First-principles data

Sr6Te2O13 (P1, triclinic) by r²SCAN → cell volume 334.5 Å³, number of formula units Z 1